PET-OMAD-S (machine-learned potential) run on Al2InSbAs2 (space group No. 156) finished: entropy at 298.15 K = 203.16 J/(mol K)
PET-OMAD-S (machine-learned potential) run on α-nickel sulphide (NiS) (space group No. 194) finished: entropy at 298.15 K = 64.80 J/(mol K) [expt.: NiS (phase not stated): standard entropy 12.7 cal/(mol K) (298 K)]
GGA-PBEsol run on hcp Fe (space group P63/mmc) finished: entropy at 298.15 K = 22.45 J/(mol K) [expt.: Fe (α, Im-3m): standard entropy 6.52 cal/(mol K) (298 K)]
PET-OMAD-S (machine-learned potential) run on burnt lime (CaO) (space group No. 194) finished: entropy at 298.15 K = 40.96 J/(mol K) [expt.: CaO (cubic, Fm-3m): standard entropy 9.5 cal/(mol K)]
PET-OMAD-S (machine-learned potential) run on strontium pernitride (SrN2) (space group No. 139) finished: entropy at 298.15 K = 73.59 J/(mol K)
PET-OMAD-S (machine-learned potential) run on Ga2AsSb (space group No. 156) finished: entropy at 298.15 K = 147.68 J/(mol K)
r²SCAN run on 4H-carborundum (SiC) (space group No. 186), 2.5 GPa finished: entropy at 298.15 K = 16.064 J/(mol K) [expt.: SiC (phase not stated) at ambient pressure: standard entropy 16.61 J/(mol K) (298.15 K)]